According to r²SCAN, Co7Al3 (#123) (remark: the magnetic order is undecided) has a net spin moment of 0.88 μ_B/atom.